Computed values

LiMnAlSb2 (P-4m2, tetragonal)
functional: r²SCAN linear response
spin-wave bandwidth (linear response): 75 meV
linear-response Curie–Weiss temperature Θ_CW: -435 K
spin-wave speed c from linear-response exchange parameters: 31.5 km/s

FeVF6 (P4/mmm, tetragonal)
functional: r²SCAN linear response
spin-wave bandwidth (linear response): 61 meV
linear-response Curie–Weiss temperature Θ_CW: -450 K
spin-wave speed c from linear-response exchange parameters: 20.8 km/s

La3BiFe4O12 (Pm, monoclinic)
functional: r²SCAN linear response
spin-wave bandwidth (linear response): 100 meV
linear-response Curie–Weiss temperature Θ_CW: -808 K
spin-wave speed c from linear-response exchange parameters: 35.0 km/s

SrCaCo2O5 (Pmmm, orthorhombic)
functional: r²SCAN linear response
spin-wave bandwidth (linear response): 198 meV
linear-response Curie–Weiss temperature Θ_CW: -1118 K
spin-wave speed c from linear-response exchange parameters: 81.4 km/s

high-temperature tetragonal La2CuO4
functional: r²SCAN linear response
spin-wave bandwidth (linear response): 531 meV
linear-response Curie–Weiss temperature Θ_CW: -224 K
spin-wave speed c from linear-response exchange parameters: 173.5 km/s
Néel temperature in the mean-field approximation (linear response): 479 K

CoO (P4/nmm)
functional: r²SCAN linear response
spin-wave bandwidth (linear response): 102 meV
linear-response Curie–Weiss temperature Θ_CW: -350 K
observed: CoO (MgO type, Fm-3m): Curie-Weiss temperature = -330 K

KFePdF6 (P4_2/mmc, tetragonal)
functional: r²SCAN linear response
spin-wave bandwidth (linear response): 293 meV
linear-response Curie–Weiss temperature Θ_CW: -427 K
spin-wave speed c from linear-response exchange parameters: 33.6 km/s

barium monoferrite (BaFe2S4)
functional: r²SCAN linear response
spin-wave bandwidth (linear response): 262 meV
linear-response Curie–Weiss temperature Θ_CW: -2500 K
spin-wave speed c from linear-response exchange parameters: 111.1 km/s